Computed values

According to DFT-r2SCAN, BaSn3O4 (space group P-62c) has a no of 2.320 and a refractive index for light polarized along the c axis of 2.394.

According to r2SCAN+D3(BJ), LiSc2NbO6 (space group P21/c, no. 14) has a volume of 10.8 Å³/atom.

At the r2SCAN+rVV10 level, TaCO4 (space group Immm, no. 71) shows a volume of 12.4 Å³/atom.

According to DFT-r2SCAN, Ti5WAl4 (space group P4/mmm, no. 123) has a Bader partial charge averaged over Ti sites of 0.89 e, a Bader partial charge averaged over W sites of -1.57 e and a Bader partial charge averaged over Al sites of -0.72 e.

At the DFT-r2SCAN level, LaNiAu2 (space group Cmcm, no. 63) shows an unsigned quadrupole coupling constant (QCC) of Ni of 20.5 MHz and a highest NQR transition frequency for Ni of 10.3 MHz.

According to PBEsol+U, on the structure from r2SCAN+U, of the electrons alone, at long wavelengths, NbMn2P12 (space group C2/c, no. 15) has an optical anisotropy Δn of 0.298 and a real part of the refractive index of 4.457.

According to r2SCAN+rVV10, Cs2GdTbTe4 (space group P-3m1, no. 164) (remark: 4f levels left out) has a formation energy relative to the convex hull of 0.0 meV per atom, a mass density of 5.79 g/cc and a net magnetic moment excluding Tb 4f moments of 0.00 μB per formula unit.

At the HISS level, beta-aluminium titanate (-2% uniaxial strain along [001]) shows a theoretical bandgap of 5.51 eV.